LaSeF (Pnma) | r2SCAN+rVV10 | 5d-projected electron count per La site in the occupied bands 1.4 | VBM-referenced center of mass of the occupied La 5d partial DOS -2.87 eV | 4f-projected electron count per La site in the occupied bands 0.2 | VBM-referenced center of mass of the occupied La 4f partial DOS -1.73 eV | 4p-projected electron count per Se site in the occupied bands 4.7 | VBM-referenced center of mass of the occupied Se 4p partial DOS -0.85 eV
TiMnSi (Pnma) | r2SCAN meta-GGA | 3d-projected electron count per Ti site in the occupied bands 3.0 | occupied Ti 3d band centre relative to E_F -1.88 eV | 3d-projected electron count per Mn site in the occupied bands 5.8 | occupied Mn 3d band centre relative to E_F -2.79 eV | 3p-projected electron count per Si site in the occupied bands 3.3 | occupied Si 3p band centre relative to E_F -3.49 eV
cubic Y₁₂Cu₆Sn (Im-3, no. 204) | r2SCAN meta-GGA | 5p-projected electron count per Sn site in the occupied bands 3.4 | occupied Sn 5p band centre relative to E_F -2.37 eV
monoclinic Ba₃Ga₂Sn₄ (C2/m, no. 12) | r2SCAN meta-GGA | 5p-projected electron count per Ba site in the occupied bands 6.0 | occupied Ba 5p band centre relative to E_F -14.19 eV | 4s-projected electron count per Ga site in the occupied bands 1.3 | occupied Ga 4s band centre relative to E_F -6.49 eV | 4p-projected electron count per Ga site in the occupied bands 2.2 | occupied Ga 4p band centre relative to E_F -3.34 eV